Calculations on LiCo$_{3}$O$_{6}$ (C2/m) with vdW-DF-C09 (remark: other calculations of this phase find no net moment) yield a net magnetic moment of 2.0 μB/formula unit.